{"compound": "tetragonal ordered Ga₀.₇₅Al₀.₂₅N", "space_group": "I-42m", "method": "G0W0@r2SCAN", "calculated excess of the least direct gap over the band gap by G0W0, before the exciton [eV]": 0.00}
{"compound": "orthorhombic CrRb₂Br₄Cl₂", "space_group": "Cmme", "method": "HSE06 hybrid DFT", "calculated band gap [eV]": 0.29}
{"compound": "perovskite ScEuO₃", "method": "r2SCAN meta-GGA", "gap slope with pressure [meV/GPa]": 7.0, "calculated gap slope with log volume [eV]": -1.19, "calculated least direct gap slope with log volume [eV]": -0.89, "log moment slope with log volume": 0.16, "hydrostatic bulk modulus [GPa]": 170}
{"compound": "YBi(BO3)2", "space_group": "R-3", "system": "holes", "method": "r2SCAN + spin-orbit coupling", "Seebeck coefficient at 300 K (doping 1e+18 per cm³) [μV/K]": 741, "Seebeck coefficient at 300 K (doping 1e+19 per cm³) [μV/K]": 543, "Seebeck coefficient at 300 K (doping 1e+20 per cm³) [μV/K]": 346, "Seebeck coefficient at 300 K (doping 1e+21 per cm³) [μV/K]": 157}
{"compound": "YPd2ZnGa2", "space_group": "P-3m1", "method": "r2SCAN meta-GGA", "states at the Fermi level per eV per atom of its element (Y 4d)": 0.62, "states at the Fermi level per eV per atom of its element (Pd 4d)": 0.21, "states at the Fermi level per eV per atom of its element (Zn 3d)": 0.010, "states at the Fermi level per eV per atom of its element (Ga 4s)": 0.037, "states at the Fermi level per eV per atom of its element (Ga 4p)": 0.47}
{"compound": "orthorhombic CoSbTe", "space_group": "Pmn2₁", "method": "r2SCAN meta-GGA", "electrons per atom (filled shells, Co 3d)": 8.0, "band centre from the Fermi level (filled shells, Co 3d) [eV]": -2.07, "electrons per atom (filled shells, Sb 5s)": 1.7, "band centre from the Fermi level (filled shells, Sb 5s) [eV]": -9.64, "electrons per atom (filled shells, Sb 5p)": 3.3, "band centre from the Fermi level (filled shells, Sb 5p) [eV]": -3.59}
{"compound": "zinc oxide", "system": "vacancy-Li pair (VO–LiZn)", "method": "HSE06 hybrid DFT", "remark": "shallow levels aren't counted", "highest stable charge [e]": 1, "lowest stable charge [e]": -1}
{"compound": "tetragonal ordered BeSn₀.₅Si₀.₅As₂", "space_group": "I-4", "system": "Li atom occupying a Be lattice site (LiBe), 2c site at fractional coordinates (0, 0.5, 0.25), growth optimized for forming this defect", "method": "r2SCAN with HSE06 band edges", "formation energy with Fermi level at valence band top (charge 0) [eV]": 0.97, "formation energy with Fermi level at valence band top (charge -1) [eV]": 1.00}